DFT results

tetragonal V3O6(AsO4) (space group P-4m2) / r2SCAN, with a core hole / average O 1s core-electron binding energy (CEBE) in the core-hole approach 528.68 eV / largest O 1s core-level shift between any two sites 0.91 eV